1. Fe7Co8Sn (space group I4/mmm): r2SCAN magnetic moment 2.20 μB per atom